Simulation summary

r²SCAN predicts that PdGa5 (I4/mcm, no. 140) has a formation energy per atom of -0.2 eV/atom.
AM05 gives NbMo (Pm-3m) (remark: without LO-TO splitting) an ω_max(Γ) of 260 1/cm.
PBEsol+U gives LiCo2O3 (C2/m, no. 12) a wavenumber of the strongest IR band of 488 1/cm, an IR intensity of the strongest mode of 853 km/mol per formula unit, a volume-normalized sum of all IR mode intensities of 68.93 km/mol per Å³, an IR intensity ratio I_max/ΣI of 24 % and a frequency of the highest optical mode at q = 0 neglecting LO–TO splitting of 569 1/cm.
r²SCAN gives BaSrPI (R3m, no. 160) a ρ of 4.21 g/cm^3, an energy relative to competing phases of 6 meV/atom and a crystal binding energy relative to isolated atoms of 3.81 eV/atom.
r²SCAN gives TlNbO3 (Ima2, no. 46) a formation energy per atom of -2.3 eV/atom.
r²SCAN predicts that Ti3CN2 (P-3m1) (on the lattice of Hf3CN2) has a DOS near EF (about ±0.2 eV) of 0.503 states/eV per atom.
PBE predicts that ReMn3H2 (P-3m1, no. 164) (treated as non-magnetic) has a bulk modulus B0 of 291 GPa.
PBE predicts that brucite-type ZnH2O2 has a calculated energy band gap of 2.6 eV.
HSEsol gives Cs2CuBi (Cmcm, no. 63) an average volume per atom of 41 Å³/atom.
MS2 gives ScInN2 (P4/mmm, no. 123) ([001]–[110] shear strain: +5.4%) a calculated energy band gap of 0.6 eV.
r²SCAN predicts that LiMgIr (Pnma, no. 62) has a ρ of 8.50 g/cm^3, a crystal binding energy relative to isolated atoms of 3.65 eV/atom and a N(EF) of 0.34 per eV per atom.
r²SCAN predicts that CdS2O7 (P-1, no. 2) has a calculated Eg^dir of 5.07 eV.